Computed values

When Pb4SSeTe2 (R-3m) is calculated with B3LYP+SOC, the cell volume V (hexagonal axes, 24 atoms) is 792.3 Å³.
We ran PET-MAD-S 1.6 (machine-learned potential) on hcp Mg (P63/mmc) and found that its cell volume V is 45.53 Å³, its number of atoms in the cell is 2 and its volume per atom is 22.77 Å³.
When ZnAg2GeTe4 (I-42m) is calculated with r²SCAN+rVV10, the cell volume V (Z = 2) is 481.0 Å³.
When Li4CuAgSb2 (P-4m2) is calculated with r²SCAN+rVV10, the cell volume V (8 atoms) is 133.0 Å³.
We ran GGA-PBE on Co9NbTaTi (P4mm) and found that its cell volume V is 141.4 Å³ and its number of formula units Z is 1.
When H2AlCl5 (P1) is calculated with rVV10, the cell volume V (8 atoms) is 180.0 Å³.
We ran GGA-PBEsol on Al2In6N5As3 (Cm) and found that its cell volume V (Z = 2) is 570.6 Å³.
We ran PET-OMat-S (machine-learned potential) on SrSnSe2 (Pmc21) and found that its cell volume V (8 atoms) is 242.9 Å³ and its volume per atom is 30.37 Å³.
When CuV7 (Im-3m) is calculated with LDA, the cell volume V (16 atoms) is 196.4 Å³.
When Sn3Au3Si (Cm) is calculated with r²SCAN, the cell volume V is 317.3 Å³, the number of formula units Z is 2 and the volume per atom is 22.66 Å³.
When KV2O4(IO3)3 (Ima2) is calculated with rev-vdW-DF2, the cell volume V (76 atoms) is 1122 Å³.
We ran GGA-PBEsol on Nb2TaBaO6 (Cm) and found that its cell volume V (Z = 2) is 275.2 Å³ and its volume per atom is 13.76 Å³.
When ordered GaP0.5Sb0.5 (P-4m2) is calculated with LDA, the cell volume V (4 atoms) is 94.55 Å³ and the volume per atom is 23.64 Å³.
When Al3Ni2Cr (P4/mmm) is calculated with MACE-MPA-0 (machine-learned potential) (remark: not the ground state), the cell volume V is 75.67 Å³ and the number of formula units Z is 1.
When Cu2Mg3As3O12 (C2/c) is calculated with r²SCAN+U, the cell volume V is 949.6 Å³ and the number of atoms in the cell is 80.
When BiAg6Au2 (Immm) is calculated with GGA-PBEsol, the cell volume V (Z = 2) is 325.4 Å³ and the volume per atom is 18.08 Å³.
We ran r²SCAN on Sc2CaS4 (Pnma) and found that its cell volume V is 581.6 Å³ and its number of atoms in the cell is 28.
We ran GGA-PBE on ZnMn3N (Pm-3m) and found that its cell volume V is 56.20 Å³ and its number of atoms in the cell is 5.
When GaCdCuS3 (Cm) is calculated with SevenNet-l3i5 (machine-learned potential), the cell volume V is 255.8 Å³ and the number of formula units Z is 2.
We ran r²SCAN on antiperovskite SnNd3N (Pm-3m) and found that its cell volume V is 125.1 Å³ and its number of formula units Z is 1.
When C2N2O6Se2 (C2/c) is calculated with HSE06+D3, the cell volume V (48 atoms) is 698.2 Å³.
When Zn2Be2Se3S (Cm) is calculated with r²SCAN+D3(BJ), the cell volume V (16 atoms) is 299.7 Å³ and the volume per atom is 18.73 Å³.
When Ag2CuCoBa4N2 (I4/mmm) is calculated with HSE, the cell volume V (20 atoms) is 491.5 Å³ and the volume per atom is 24.58 Å³.
We ran r²SCAN on AlTa3 (Pm-3n) and found that its cell volume V (Z = 2) is 139.0 Å³.